| compound | symmetry | system | functional | remark | orientation-averaged phonon thermal conductivity at room temperature from the Boltzmann transport equation using r²SCAN+U and a modified mass for one element [W m⁻¹ K⁻¹] | phonon thermal conductivity κ_ph in the best heat-conducting direction at room temperature with the mass of one atomic species altered (Boltzmann transport, r2SCAN with a Hubbard U correction) [W m⁻¹ K⁻¹] | κ_lat along the lowest-conductivity axis (T = 300 K, BTE, r²SCAN+U, mass of one atomic species changed) [W m⁻¹ K⁻¹] | κ_L,max/κ_L,min at room temperature with the mass of one element modified (r²SCAN+U, BTE) | average isotopically pure lattice thermal conductivity at room temperature (BTE, r2SCAN+U, atomic mass of one element modified) [W m⁻¹ K⁻¹] | a-axis phonon thermal conductivity κ_ph at room temperature (Boltzmann transport, r2SCAN with Hubbard U, one element's mass artificially changed) [W m⁻¹ K⁻¹] |
|---|---|---|---|---|---|---|---|---|---|---|
| Ni4MgO8 | #166 | temperature: 300, mass of: Mg, mass: 139.0 | Boltzmann equation in r2SCAN+U, with Mg's mass set to 139 | without scattering by spins | 19.27 | 24.86 | 8.09 | 3.07 | 20.55 | 24.86 |